DFT results

r2SCAN+rVV10 run on Y5Te6 (No. 12) finished: unscreened Drude plasma frequency ħω_p = 3.83 eV, smallest eigenvalue of the unscreened plasma frequency tensor = 3.50 eV, first (lowest) plasmon energy = 1.59 eV, transparency bandwidth above the plasmon resonance = 0.34 eV, solar absorptance of an opaque sample = 60 %, visible light transmittance of a 10 nm film = 74 %
r2SCAN meta-GGA run on Mg5Rh4Ag (P4/mmm) finished: unscreened Drude plasma frequency ħω_p = 5.60 eV, smallest eigenvalue of the unscreened plasma frequency tensor = 5.16 eV, first (lowest) plasmon energy = 14.86 eV, plasmonic quality factor −ε_1/ε_2 at 633 nm = 0.71, solar absorptance of an opaque sample = 31 %, visible light transmittance of a 10 nm film = 31 %
r2SCAN meta-GGA run on LaYPt2 (Amm2) finished: unscreened Drude plasma frequency ħω_p = 4.58 eV, smallest eigenvalue of the unscreened plasma frequency tensor = 3.58 eV, first (lowest) plasmon energy = 12.03 eV, solar absorptance of an opaque sample = 46 %, visible light transmittance of a 10 nm film = 30 %, width of the hyperbolic region = 0.00 eV
r2SCAN meta-GGA run on Sc4Ni2Pt (No. 166) finished: unscreened Drude plasma frequency ħω_p = 3.48 eV, first (lowest) plasmon energy = 12.43 eV, plasmonic quality factor −ε_1/ε_2 at 633 nm = 0.04, solar absorptance of an opaque sample = 46 %, visible light transmittance of a 10 nm film = 35 %, width of the hyperbolic region = 0.00 eV
r2SCAN meta-GGA run on LaAu4Zn9 (No. 140) finished: unscreened Drude plasma frequency ħω_p = 4.03 eV, smallest eigenvalue of the unscreened plasma frequency tensor = 3.97 eV, first (lowest) plasmon energy = 11.03 eV, plasmonic quality factor −ε_1/ε_2 at 633 nm = 0.48, solar absorptance of an opaque sample = 34 %, visible light transmittance of a 10 nm film = 22 %
r2SCAN meta-GGA run on NiAu2Ga2 (No. 11) finished: unscreened Drude plasma frequency ħω_p = 5.41 eV, smallest eigenvalue of the unscreened plasma frequency tensor = 4.25 eV, first (lowest) plasmon energy = 11.93 eV, plasmonic quality factor −ε_1/ε_2 at 633 nm = 0.38, solar absorptance of an opaque sample = 32 %, visible light transmittance of a 10 nm film = 20 %
r2SCAN meta-GGA run on ScHf3Cu2 (No. 99) finished: unscreened Drude plasma frequency ħω_p = 3.58 eV, smallest eigenvalue of the unscreened plasma frequency tensor = 2.57 eV, first (lowest) plasmon energy = 15.26 eV, solar absorptance of an opaque sample = 41 %, visible light transmittance of a 10 nm film = 21 %, width of the hyperbolic region = 0.00 eV
r2SCAN+rVV10 run on NbBi2 (No. 12) finished: unscreened Drude plasma frequency ħω_p = 1.63 eV, smallest eigenvalue of the unscreened plasma frequency tensor = 1.41 eV, first (lowest) plasmon energy = 17.18 eV, solar absorptance of an opaque sample = 46 %, visible light transmittance of a 10 nm film = 15 %, width of the hyperbolic region = 0.00 eV
r2SCAN meta-GGA run on DyMgPd (No. 189) finished: unscreened Drude plasma frequency ħω_p = 3.48 eV, smallest eigenvalue of the unscreened plasma frequency tensor = 2.93 eV, first (lowest) plasmon energy = 11.83 eV, plasmonic quality factor −ε_1/ε_2 at 633 nm = 0.55, solar absorptance of an opaque sample = 35 %, visible light transmittance of a 10 nm film = 33 %
r2SCAN meta-GGA run on Ni3Te2 (No. 155) finished: unscreened Drude plasma frequency ħω_p = 3.60 eV, smallest eigenvalue of the unscreened plasma frequency tensor = 3.55 eV, first (lowest) plasmon energy = 19.07 eV, plasmonic quality factor −ε_1/ε_2 at 633 nm = 0.39, solar absorptance of an opaque sample = 40 %, visible light transmittance of a 10 nm film = 31 %
r2SCAN meta-GGA run on LiPaAsO (No. 129) finished: unscreened Drude plasma frequency ħω_p = 1.08 eV, smallest eigenvalue of the unscreened plasma frequency tensor = 1.02 eV, first (lowest) plasmon energy = 16.09 eV, solar absorptance of an opaque sample = 66 %, visible light transmittance of a 10 nm film = 47 %, width of the hyperbolic region = 0.00 eV
r2SCAN meta-GGA run on TiRh3Ga2 (No. 65) finished: unscreened Drude plasma frequency ħω_p = 4.02 eV, smallest eigenvalue of the unscreened plasma frequency tensor = 2.47 eV, first (lowest) plasmon energy = 19.11 eV, solar absorptance of an opaque sample = 48 %, visible light transmittance of a 10 nm film = 20 %, width of the hyperbolic region = 0.00 eV
r2SCAN+U run on NaAc4Co3O12 (No. 204) finished: unscreened Drude plasma frequency ħω_p = 1.91 eV, solar absorptance of an opaque sample = 78 %, visible light transmittance of a 10 nm film = 74 %, avg. Im ε_inter for λ from 800 to 2500 nm = 6.3
r2SCAN meta-GGA run on Ca2MgPt2Ge3 (Cm) finished: unscreened Drude plasma frequency ħω_p = 3.80 eV, smallest eigenvalue of the unscreened plasma frequency tensor = 2.94 eV, first (lowest) plasmon energy = 14.37 eV, solar absorptance of an opaque sample = 46 %, visible light transmittance of a 10 nm film = 29 %, width of the hyperbolic region = 0.00 eV
r2SCAN meta-GGA run on Au4Sb (No. 74) finished: unscreened Drude plasma frequency ħω_p = 5.35 eV, smallest eigenvalue of the unscreened plasma frequency tensor = 4.26 eV, first (lowest) plasmon energy = 11.52 eV, plasmonic quality factor −ε_1/ε_2 at 633 nm = 0.37, solar absorptance of an opaque sample = 31 %, visible light transmittance of a 10 nm film = 19 %
r2SCAN meta-GGA run on La3Au9Sn2 (No. 71) finished: unscreened Drude plasma frequency ħω_p = 3.49 eV, smallest eigenvalue of the unscreened plasma frequency tensor = 2.90 eV, first (lowest) plasmon energy = 11.58 eV, plasmonic quality factor −ε_1/ε_2 at 633 nm = 0.61, solar absorptance of an opaque sample = 35 %, visible light transmittance of a 10 nm film = 31 %
r2SCAN+rVV10 run on BaNiGa (C2/m) finished: unscreened Drude plasma frequency ħω_p = 1.91 eV, smallest eigenvalue of the unscreened plasma frequency tensor = 1.49 eV, first (lowest) plasmon energy = 10.04 eV, plasmonic quality factor −ε_1/ε_2 at 633 nm = 0.23, solar absorptance of an opaque sample = 46 %, visible light transmittance of a 10 nm film = 38 %
r2SCAN meta-GGA run on CrRu4Al3 (No. 139) finished: unscreened Drude plasma frequency ħω_p = 3.68 eV, smallest eigenvalue of the unscreened plasma frequency tensor = 2.91 eV, first (lowest) plasmon energy = 21.49 eV, solar absorptance of an opaque sample = 40 %, visible light transmittance of a 10 nm film = 13 %, width of the hyperbolic region = 0.00 eV
r2SCAN meta-GGA run on Mg6RhAg2 (No. 164) finished: unscreened Drude plasma frequency ħω_p = 6.51 eV, smallest eigenvalue of the unscreened plasma frequency tensor = 6.22 eV, first (lowest) plasmon energy = 10.72 eV, plasmonic quality factor −ε_1/ε_2 at 633 nm = 0.69, solar absorptance of an opaque sample = 25 %, visible light transmittance of a 10 nm film = 22 %
r2SCAN meta-GGA run on CaInSn (P63/mmc) finished: unscreened Drude plasma frequency ħω_p = 1.57 eV, first (lowest) plasmon energy = 12.10 eV, solar absorptance of an opaque sample = 46 %, visible light transmittance of a 10 nm film = 14 %, width of the hyperbolic region = 0.00 eV, avg. Im ε_inter for λ from 800 to 2500 nm = 12
r2SCAN meta-GGA run on Sr2GaSn3 (No. 8) finished: unscreened Drude plasma frequency ħω_p = 2.79 eV, smallest eigenvalue of the unscreened plasma frequency tensor = 1.25 eV, first (lowest) plasmon energy = 12.10 eV, solar absorptance of an opaque sample = 47 %, visible light transmittance of a 10 nm film = 20 %, width of the hyperbolic region = 0.05 eV
r2SCAN meta-GGA run on Zr2Zn3Ga3 (No. 47) finished: unscreened Drude plasma frequency ħω_p = 5.25 eV, smallest eigenvalue of the unscreened plasma frequency tensor = 4.77 eV, first (lowest) plasmon energy = 14.98 eV, solar absorptance of an opaque sample = 47 %, visible light transmittance of a 10 nm film = 18 %, width of the hyperbolic region = 0.00 eV
r2SCAN meta-GGA run on Zr2CuGe4 (No. 63) finished: unscreened Drude plasma frequency ħω_p = 3.53 eV, smallest eigenvalue of the unscreened plasma frequency tensor = 2.23 eV, first (lowest) plasmon energy = 17.85 eV, solar absorptance of an opaque sample = 42 %, visible light transmittance of a 10 nm film = 18 %, width of the hyperbolic region = 0.00 eV
r2SCAN meta-GGA run on Zr6In2N (No. 225) finished: unscreened Drude plasma frequency ħω_p = 1.97 eV, first (lowest) plasmon energy = 15.03 eV, solar absorptance of an opaque sample = 45 %, visible light transmittance of a 10 nm film = 24 %, avg. Im ε_inter for λ from 800 to 2500 nm = 43
r2SCAN meta-GGA run on Pd2CuZn5 (No. 139) finished: unscreened Drude plasma frequency ħω_p = 8.10 eV, first (lowest) plasmon energy = 12.55 eV, plasmonic quality factor −ε_1/ε_2 at 633 nm = 1.9, solar absorptance of an opaque sample = 22 %, visible light transmittance of a 10 nm film = 39 %, width of the hyperbolic region = 0.00 eV
r2SCAN meta-GGA run on AgPdTe2 (Pmma) finished: unscreened Drude plasma frequency ħω_p = 4.54 eV, smallest eigenvalue of the unscreened plasma frequency tensor = 3.75 eV, first (lowest) plasmon energy = 15.91 eV, plasmonic quality factor −ε_1/ε_2 at 633 nm = 0.84, solar absorptance of an opaque sample = 33 %, visible light transmittance of a 10 nm film = 38 %
r2SCAN meta-GGA run on V5CrGa2 (No. 139) finished: unscreened Drude plasma frequency ħω_p = 2.70 eV, smallest eigenvalue of the unscreened plasma frequency tensor = 1.39 eV, first (lowest) plasmon energy = 18.60 eV, solar absorptance of an opaque sample = 40 %, visible light transmittance of a 10 nm film = 14 %, width of the hyperbolic region = 0.01 eV
r2SCAN meta-GGA run on NiAu4Zn3 (No. 123) finished: unscreened Drude plasma frequency ħω_p = 7.35 eV, smallest eigenvalue of the unscreened plasma frequency tensor = 7.07 eV, plasmonic quality factor −ε_1/ε_2 at 633 nm = 1.1, solar absorptance of an opaque sample = 24 %, visible light transmittance of a 10 nm film = 28 %, width of the hyperbolic region = 0.00 eV
r2SCAN meta-GGA run on WPt6In (No. 123) finished: unscreened Drude plasma frequency ħω_p = 3.22 eV, smallest eigenvalue of the unscreened plasma frequency tensor = 2.59 eV, solar absorptance of an opaque sample = 39 %, visible light transmittance of a 10 nm film = 10 %, width of the hyperbolic region = 0.00 eV, avg. Im ε_inter for λ from 800 to 2500 nm = 36
r2SCAN meta-GGA run on NiCu4Zn (No. 12) finished: unscreened Drude plasma frequency ħω_p = 6.84 eV, smallest eigenvalue of the unscreened plasma frequency tensor = 6.43 eV, first (lowest) plasmon energy = 10.68 eV, plasmonic quality factor −ε_1/ε_2 at 633 nm = 0.64, solar absorptance of an opaque sample = 28 %, visible light transmittance of a 10 nm film = 26 %
r2SCAN meta-GGA run on HoMgIn (No. 189) finished: unscreened Drude plasma frequency ħω_p = 1.86 eV, smallest eigenvalue of the unscreened plasma frequency tensor = 1.52 eV, first (lowest) plasmon energy = 12.30 eV, plasmonic quality factor −ε_1/ε_2 at 633 nm = 0.19, solar absorptance of an opaque sample = 40 %, visible light transmittance of a 10 nm film = 19 %
r2SCAN meta-GGA run on CuSeS (No. 10) finished: unscreened Drude plasma frequency ħω_p = 4.67 eV, smallest eigenvalue of the unscreened plasma frequency tensor = 4.05 eV, first (lowest) plasmon energy = 19.49 eV, solar absorptance of an opaque sample = 52 %, visible light transmittance of a 10 nm film = 69 %, width of the hyperbolic region = 0.00 eV